{"formula": "SrH2S2", "case": "sheet, two layers, turned 180°, H over S", "xc": "DFT (LDA)", "bilayer binding energy [J/m2]": 0.180}
{"formula": "NiO₂ (nickel oxide)", "case": "two-dimensional (2D) nanosheet, two layers, turned 180°, O over O", "xc": "DFT (LDA)", "bilayer binding energy [J/m2]": 0.078}
{"formula": "PbAt₂", "case": "two-dimensional (2D) nanosheet, two layers, parallel, At over Pb", "xc": "r2SCAN+rVV10", "bilayer binding energy [J/m2]": 0.201}
{"formula": "CaMgSbI", "case": "two-dimensional (2D) nanosheet, two layers, turned 180°, I over I", "xc": "rVV10", "bilayer binding energy [J/m2]": 0.145}